Computed values

hybrid DFT (HSE06) gives Ti4CrN4 (I4/m) (remark: doubtful) a volume of the unit cell (Z = 2) of 184.6 Å³ and a volume per atom of 10.25 Å³.

RPBE predicts that BaTl2 (P6_3/mmc) has a unit cell volume (Z = 2) of 228.8 Å³.